{"compound": "C₁₆H₂₂Br₆F₂N₂Sn", "space_group": "P-1", "method": "r2SCAN+rVV10", "volume of the conventional unit cell [Å³]": 595.4, "number of formula units Z": 1}
{"compound": "HoMgSn", "space_group": "I4/mmm", "method": "DFT (r2SCAN)", "volume of the conventional unit cell [Å³]": 301.1, "number of atoms in the cell": 12, "volume per atom [Å³]": 25.09}
{"compound": "Cd₂Zn₂S₃Se", "space_group": "P3m1", "method": "DFT-LDA", "conventional cell volume (8 atoms) [Å³]": 173.9}
{"compound": "ZrTiNb₄Mo₆", "space_group": "C2/m", "method": "DFT (PBEsol)", "volume of the unit cell [Å³]": 392.8, "number of atoms in the cell": 24}
{"compound": "Sb₆S₄Te₅", "space_group": "C2/m", "method": "r2SCAN+D3(BJ)", "conventional cell volume [Å³]": 870.5, "number of formula units Z": 2, "volume per atom [Å³]": 29.02}
{"compound": "AcCu₃", "space_group": "R-3m", "method": "r2SCAN+rVV10", "conventional cell volume (hexagonal axes, Z = 3) [Å³]": 235.1}
{"compound": "MgZnO2", "space_group": "P4/mmm", "method": "DFT (r2SCAN)", "unit cell volume [Å³]": 38.12, "number of atoms in the cell": 4}
{"compound": "SrTiNbIr₂", "space_group": "I-4m2", "method": "DFT (r2SCAN)", "cell volume V [Å³]": 207.4, "number of atoms in the cell": 10}
{"compound": "BaMn₂Sb₂", "space_group": "Fmmm", "method": "DFT (PBEsol)", "unit-cell volume [Å³]": 501.4, "number of atoms in the cell": 20}
{"compound": "YTaW₄", "space_group": "F-43m", "method": "DFT (PBE)", "unit cell volume (Z = 4) [Å³]": 451.0}
{"compound": "Pb7Bi2", "space_group": "P-31m", "method": "DFT (r2SCAN)", "cell volume V (Z = 1) [Å³]": 282.6}
{"compound": "Al2Ir", "space_group": "C2/m", "method": "r2SCAN+SOC", "unit cell volume (Z = 4) [Å³]": 173.6, "volume per atom [Å³]": 14.47}
{"compound": "Cu₂Ag₅Au₄", "space_group": "P2/m", "method": "DFT (r2SCAN)", "conventional cell volume (11 atoms) [Å³]": 184.0, "volume per atom [Å³]": 16.73}
{"compound": "Zn₃Se₂Te", "space_group": "P3m1", "method": "PBEsol+U+D4", "cell volume V [Å³]": 143.0, "number of formula units Z": 1, "volume per atom [Å³]": 23.83}
{"compound": "Mo₃Rh", "space_group": "Pm-3n", "method": "DFT-LDA", "volume of the unit cell [Å³]": 117.2, "number of formula units Z": 2, "volume per atom [Å³]": 14.65}
{"compound": "KRuS3", "space_group": "R-3m", "method": "PET-OMat-S (machine-learned potential)", "conventional cell volume (hexagonal axes, 30 atoms) [Å³]": 716.6}
{"compound": "LiNiCrF₆", "space_group": "P4₂nm", "method": "r2SCAN+U", "conventional cell volume [Å³]": 192.1, "number of atoms in the cell": 18}
{"compound": "Y₆ScInN₈", "space_group": "P2/m", "method": "SevenNet-l3i5 (machine-learned potential)", "unit cell volume [Å³]": 227.4, "number of formula units Z": 1}
{"compound": "Co₄NiIr₅", "space_group": "P2/m", "method": "DFT (r2SCAN)", "cell volume [Å³]": 128.0, "number of atoms in the cell": 10}
{"compound": "HfMo₂", "space_group": "Fd-3m", "method": "vdW-DF3-opt2", "cell volume (Z = 8) [Å³]": 425.8, "volume per atom [Å³]": 17.74}
{"compound": "ordered Zr₀.₂₅Ti₀.₇₅Te₂", "space_group": "R-3m", "method": "rVV10", "volume of the conventional unit cell (hexagonal axes) [Å³]": 1069, "number of atoms in the cell": 36, "volume per atom [Å³]": 29.70}
{"compound": "TlIn₁₅Sn₁₆O₅₆", "space_group": "R-3m", "method": "DFT (r2SCAN)", "cell volume V (hexagonal axes, Z = 3) [Å³]": 3226, "volume per atom [Å³]": 12.22}
{"compound": "scandium niobate (ScNbO₄)", "space_group": "Cmmm", "method": "SevenNet-0 (machine-learned potential)", "cell volume V [Å³]": 148.1, "number of formula units Z": 2, "volume per atom [Å³]": 12.34}
{"compound": "CaYO(BO₃)", "space_group": "Pnma", "method": "DFT (r2SCAN)", "unit cell volume [Å³]": 358.7, "number of atoms in the cell": 28}